Calculated properties

VNi4Pd (F-43m) / r2SCAN meta-GGA / C11 341 GPa / C12 149 GPa / C44 117 GPa
C12H17ClN4O (P-1) / r²SCAN+rVV10 / C24 -7.0 GPa / C25 -2.4 GPa / C26 -4.8 GPa / C34 -0.3 GPa / C35 1.4 GPa / C36 1.3 GPa
SrSc2Pd3 (P4/mmm) / r2SCAN meta-GGA / C11 117 GPa / C12 69.1 GPa / C13 56.7 GPa / C33 135 GPa / C44 26.2 GPa / C66 34.1 GPa
Co(C4H6N8)(N3)2 (P-1) / r²SCAN+rVV10 / C45 2.1 GPa / C46 3.4 GPa / C56 1.1 GPa
AgMg3(CO3)4 (C2) / r2SCAN meta-GGA / C46 -16.8 GPa
Ba2SiN2 (Cmce) / r2SCAN meta-GGA / C44 20.2 GPa / C55 8.8 GPa / C66 21.3 GPa
C12H11N3O2 (P-1) / r²SCAN+rVV10 / C44 3.5 GPa / C55 8.2 GPa / C66 7.4 GPa / C14 -0.7 GPa / C15 1.4 GPa / C16 -7.2 GPa
Zr3C2N (I4/mmm) / r2SCAN meta-GGA / C11 482 GPa / C12 133 GPa / C13 112 GPa / C33 509 GPa / C44 176 GPa / C66 197 GPa